1. orthorhombic Zr3CoGe2 in No. 62: r²SCAN volume 18.3 Å³/atom
2. RhCu4 in I4/mmm: PBEsol volume 11.9 Å³/atom
3. orthorhombic Li3AlP2 in No. 64: r2SCAN+rVV10 volume 16.2 Å³/atom
4. orthorhombic SrFePu2N4 in No. 63: r²SCAN volume 14.9 Å³/atom
5. CaAl2TaS6 in P-1: r2SCAN+rVV10 volume 23.2 Å³/atom
6. LiZnRhF6 in P42nm: r²SCAN volume 11.2 Å³/atom
7. tetragonal Th4AmO10 in No. 139: r²SCAN volume 14.3 Å³/atom
8. monoclinic ZnCdHg2S3Se in No. 6: r²SCAN volume 24.9 Å³/atom
9. tetragonal Cr3Pd12In in No. 123: r²SCAN volume 15.1 Å³/atom
10. TiSn in Pnma: TM volume 19.7 Å³/atom
11. monoclinic Pt2SnSb2Te in No. 6, ISPIN = 1: r²SCAN volume 24.0 Å³/atom
12. GaAl4N2P3 in I-4m2: TM volume 15.6 Å³/atom